DFT results

Calculations on HfLiNO (space group Pmmn, no. 59) with GGA-PBEsol yield a cell volume of 83.96 Å³ and a number of formula units Z of 2.
With GGA-PBE, we obtain for NaLiAg2Cl4 (space group Pmm2) a unit cell volume (8 atoms) of 171.9 Å³ and a volume per atom of 21.49 Å³.
With BEEF-vdW, we obtain for Ta3TiW2C3 (space group P3m1) a unit-cell volume (9 atoms) of 119.8 Å³.
With SevenNet-0 (machine-learned potential), we obtain for Os2Pu (space group Fd-3m, no. 227) a unit cell volume (Z = 8) of 415.0 Å³ and a volume per atom of 17.29 Å³.
With RPBE, we obtain for As3Ga2In (space group P3m1, no. 156) a unit cell volume (Z = 1) of 159.3 Å³.
Calculations on B6LuMn2 (space group Immm, no. 71) with r²SCAN yield a unit cell volume (18 atoms) of 159.9 Å³ and a volume per atom of 8.884 Å³.
Calculations on As2Br3Cd4 (space group Pa-3, no. 205) with rev-vdW-DF2 yield a unit-cell volume (Z = 8) of 2061 Å³.
Calculations on BaNiO5Sm2 (space group Immm, no. 71) with r2SCAN+U yield a unit cell volume of 259.0 Å³ and a number of atoms in the cell of 18.